{"formula": "GaNi₂Er₆", "sg": "Immm", "xc": "r²SCAN", "E_form [eV atom⁻¹]": -0.41}
{"formula": "NaV2O4", "sg": "C2/c", "xc": "r²SCAN", "E_form [eV atom⁻¹]": -2.52}
{"formula": "Pt5Au4", "sg": "I4/mmm", "xc": "MACE-MPA-0 (machine-learned potential)", "E_form [eV atom⁻¹]": 0.06}
{"formula": "ordered TiTe₀.₅Se₀.₅", "sg": "P2₁/c", "xc": "r²SCAN", "E_form [eV atom⁻¹]": -1.01}
{"formula": "ThPd6Hg", "sg": "P4/mmm", "xc": "r²SCAN", "E_form [eV atom⁻¹]": -0.61}
{"formula": "K2ReF8", "sg": "Pnma", "xc": "r²SCAN", "E_form [eV atom⁻¹]": -2.74}
{"formula": "AuSbSn", "sg": "R-3m", "xc": "r²SCAN", "remark": "doubtful: it relaxed to a cell whose proportions differ from the given one's by over 8%", "E_form [eV atom⁻¹]": 0.01}
{"formula": "InScHf", "sg": "P4/nmm", "xc": "PET-OMat-S (machine-learned potential)", "E_form [eV atom⁻¹]": -0.20}
{"formula": "Zn₈Rh₃Ca₃", "sg": "Immm", "xc": "r²SCAN", "E_form [eV atom⁻¹]": -0.39}
{"formula": "Sr₅Si₂P₆", "sg": "Pbam", "xc": "r²SCAN+rVV10", "E_form [eV atom⁻¹]": -1.07}
{"formula": "A-site-ordered perovskite Sn₄Cu₃SrO₁₂", "xc": "r²SCAN+U", "E_form [eV atom⁻¹]": -1.76}
{"formula": "Zn₉Cu₃Sc", "sg": "C2/m", "xc": "r²SCAN", "E_form [eV atom⁻¹]": -0.20}
{"formula": "MnIrBr6", "sg": "R-3", "xc": "vdW-DF-cx", "E_form [eV atom⁻¹]": -0.83}
{"formula": "NaGeSb", "sg": "P3m1", "xc": "r²SCAN", "E_form [eV atom⁻¹]": -0.24}
{"formula": "Mn2Ni9In", "sg": "P4/mmm", "xc": "r²SCAN", "E_form [eV atom⁻¹]": -0.14}
{"formula": "ordered Cs₀.₅Rb₀.₅InO", "sg": "Cm", "xc": "HSE", "E_form [eV atom⁻¹]": -1.04}
{"formula": "Ag₃IrSr₄", "sg": "R3̄m", "xc": "optB86b-vdW", "remark": "doubtful: it includes the strain energy of another functional's geometry", "E_form [eV atom⁻¹]": -0.24}
{"formula": "ZnAu₃Sc₂Mg₂", "sg": "P4̄m2", "xc": "HSE", "E_form [eV atom⁻¹]": -0.65}
{"formula": "Sr3Sc2O6", "sg": "I4/mmm", "xc": "HSE", "E_form [eV atom⁻¹]": -3.23}
{"formula": "InGeI₃", "sg": "R3c", "xc": "r²SCAN+rVV10", "E_form [eV atom⁻¹]": -0.33}
{"formula": "SnIr₂P₂Te", "sg": "Pc", "xc": "HSE", "E_form [eV atom⁻¹]": -0.62}
{"formula": "W₂VTa₃", "sg": "P4/mmm", "xc": "r²SCAN", "E_form [eV atom⁻¹]": -0.07}
{"formula": "Cm₃Si₆N₁₁", "sg": "P4bm", "xc": "r²SCAN", "E_form [eV atom⁻¹]": -1.46}
{"formula": "ZnSc2Se4", "sg": "Fd-3m", "xc": "r²SCAN", "E_form [eV atom⁻¹]": -1.64}
{"formula": "WNi₄CoFe₂", "sg": "P4/mmm", "case": "(1+1) SL", "xc": "TPSS", "remark": "doubtful: it includes the strain energy of another functional's geometry", "E_form [eV atom⁻¹]": -0.03}
{"formula": "Ru₂CrV", "sg": "Fm3̄m", "xc": "r²SCAN", "E_form [eV atom⁻¹]": -0.11}
{"formula": "tetradymite-type Bi₂TeSe₂", "xc": "HSE06+D3", "E_form [eV atom⁻¹]": -0.34, "experiment": "formation enthalpy -128 kJ/mol"}
{"formula": "VBiO₃", "sg": "P2₁/c", "xc": "r²SCAN+U", "E_form [eV atom⁻¹]": -1.93}
{"formula": "Au₄Y₂Mg₃", "sg": "P3̄m1", "xc": "GGA-PBEsol", "E_form [eV atom⁻¹]": -0.67}
{"formula": "RuW₂Ti", "sg": "Immm", "xc": "r²SCAN+rVV10", "E_form [eV atom⁻¹]": -0.20}
{"formula": "Mo₂Al₃Bi₃Se₁₃", "sg": "P312", "xc": "HSE06+D3", "E_form [eV atom⁻¹]": -0.62}
{"formula": "β-Pt₃Nb", "xc": "HSE", "E_form [eV atom⁻¹]": -0.79}